{"formula": "amorphous As47Te31Se22", "xc": "r2SCAN with HSE06's shift", "remark": "a learned potential made the glass; this method failed a lab check: Tauc gap, between like materials", "theoretical Tauc gap [eV]": 0.960}
{"formula": "monoclinic CsSmW2O8", "sg": "C2/c", "xc": "r2SCAN+rVV10", "bulk modulus [GPa]": 107}